With DFT (r2SCAN), we obtain for Ra2WO5 in Pnma a total magnetic moment per formula unit of 0.00 μB. With PBE+U, we obtain for Mn2BiGaO5 in P63/mmc a total magnetic moment of 0.00 μB per formula unit. With DFT (r2SCAN), we obtain for Ba2InRuO6 in P-3m1 (remark: the magnetic order is undecided) a net magnetic moment of 0.00 μB/formula unit. Calculations on L12 CoNi3 in Pm-3m with DFT-PBEsol yield a net magnetisation of 3.59 μB per formula unit. With DFT-PBE, we obtain for NiRhCo2 in R-3m (remark: another spin order may be lower) a magnetic moment of 4.64 μB/formula unit. With DFT (r2SCAN), we obtain for SrCoO2 in Fmmm (remark: the magnetic order is undecided) a net magnetisation of 0.00 μB per formula unit. Calculations on AlB2-type VB2 in P6/mmm with PBE+D3 yield a magnetic moment of 0.00 μB per formula unit. Calculations on BaCaCl4 in P2/c with r2SCAN+rVV10 yield a net magnetic moment of 0.00 μB/formula unit. With PBE+U, we obtain for Li3VO4 in Pmn21 a net moment of 0.00 μB/formula unit. Calculations on FeAl in Cm with DFT (r2SCAN) yield a total magnetic moment of 0.00 μB/formula unit. With r2SCAN+SOC, we obtain for Co3Zn in P4/mmm a total magnetic moment of 5.19 μB per formula unit. With DFT (r2SCAN), we obtain for Ba3AlO5 in I4/mcm a magnetic moment of 1.00 μB per formula unit. Calculations on LaAl3Br12 in P3_121 with r2SCAN+rVV10 yield a magnetic moment of 0.00 μB per formula unit. With DFT (r2SCAN), we obtain for TiVCu in P4/nmm a magnetic moment of 0.00 μB per formula unit. Calculations on BaLaFe4O7 in P63mc with DFT (r2SCAN) (remark: another spin order may be lower) yield a net magnetic moment of 7.70 μB/formula unit. Calculations on Ir2Si in Fm-3m with DFT (r2SCAN) yield a magnetic moment per formula unit of 0.00 μB. Calculations on LiTa2Co2CuAl2 in R3m with DFT (r2SCAN) yield a net moment per formula unit of 0.00 μB. Calculations on ScZr3 in P6_3/mmc with DFT (LDA) yield a net moment of 0.00 μB/formula unit. With r2SCAN+rVV10, we obtain for KCu2VBr8 in P-1 a total spin moment per formula unit of 0.00 μB. Calculations on CuHg3Cd8Te12 in P1 with r2SCAN+rVV10 yield a net moment of 0.00 μB/formula unit. Calculations on ScCr2Ga4 in I4/mmm with r2SCAN+rVV10 (remark: other calculations of this phase find no net moment) yield a net moment of 1.39 μB/formula unit. With DFT-PBE, we obtain for CaBiO2I in Cmcm a total spin moment per formula unit of 0.00 μB. With hybrid DFT (HSE06), we obtain for Li2Se2O7 in P-1 a magnetic moment of 0.00 μB/formula unit. Calculations on CoNiB2 in P4/mmm with DFT-PBE (remark: another spin order may be lower) yield a total spin moment per formula unit of 0.71 μB.